Calculated properties

Compound & Space group & System & Theory & Result & lab value \\
\hline
rhombohedral Ag$_5$Mg$_{12}$Ba$_2$ & R$\bar{3}$m, No. 166 & - & r2SCAN & E$_{hull}$ 45 meV per atom; E$_{coh}$ 2.18 eV/atom; N(E$_F$) 0.44 per eV per atom; unenhanced Sommerfeld coefficient γ 19.8 mJ/(mol K²); mass density 4.06 g/cm^3 & - \\
NaBH4 & Pnma & - & r2SCAN & C$_V$ at 50 K 14.4 J/(mol K); C$_V$ at 100 K 36.6 J/(mol K); C$_V$ at 200 K 59.4 J/(mol K); C$_V$ at 298 K 71.4 J/(mol K); C$_V$ at 600 K 97.8 J/(mol K); C$_V$ at 1000 K 120.0 J/(mol K) & NaBH4 (I, Fm-3m): heat capacity = 86.6 J/(mol K) \\
tetragonal RhZr$_2$Mg & P4mm, No. 99 & at 6 GPa & PBEsol+DMFT & electronic specific-heat coefficient γ 3.752 mJ/(mol K²) & - \\
Y8CAs3Te3 & R-3m & - & r2SCAN+rVV10 & E$_{hull}$ 88 meV per atom; E$_{coh}$ 5.37 eV/atom; N(E$_F$) 0.64 per eV per atom; unenhanced Sommerfeld coefficient γ 22.6 mJ/(mol K²); mass density 5.42 g/cm^3; formation energy with SOC -1.424 eV/atom & - \\